DFT results

Ca2CoF6 (P21/c), at 300 K; r²SCAN+U; 50% quantile of the κL-weighted phonon frequency distribution 53 cm-1; 90% quantile of the κL-weighted phonon frequency distribution 239 cm-1
Zn4O3S (I-42m); r²SCAN+SOC; thermopower of the undoped material at 900 K assuming DOS-proportional scattering -694 μV/K
FeRb3Cl5 (I422); HSE; maximum magnitude of the atomic-sphere moment μ(Fe) 3.48 μ_B
SnPd8Si2 (C2/m); r²SCAN; ρλ along the worst axis 18.8 ×10⁻¹⁶ Ω m²